First-principles data

| Formula | Space group | Method | Result |
|---|---|---|---|
| ScGaZnO4 | R3m | r²SCAN | unit cell volume (hexagonal axes) 236.5 Å³; number of atoms in the cell 21; volume per atom 11.26 Å³ |
| Co6Pd2FeNi | Amm2 | GGA-PBEsol | unit cell volume (Z = 2) 229.6 Å³ |
| Mg2ScAl3O8 | Cm | HSE | unit cell volume (Z = 2) 254.2 Å³ |
| ZrTiSe2S2 | Cmmm | MACE-MPA-0 (machine-learned potential) | unit cell volume 274.6 Å³; number of formula units Z 2 |
| Fe5CoPd4 | Pmmm | r²SCAN | unit cell volume (10 atoms) 133.2 Å³ |
| B1 lead(II) sulfide | - | HSEsol | unit cell volume 205.4 Å³; number of atoms in the cell 8 |
| Cu2InAlO4 | C2/m | r²SCAN | unit cell volume 188.5 Å³; number of formula units Z 2; volume per atom 11.78 Å³ |
| Ta2W2Mo | C2/m | PET-MAD-S 1.6 (machine-learned potential) | unit cell volume (10 atoms) 166.2 Å³ |